DFT results

Task: estimate the r2SCAN+rVV10 result for Ti4Mn (I4/m).
Answer: unit cell volume (10 atoms) 154.6 Å³ and volume per atom 15.46 Å³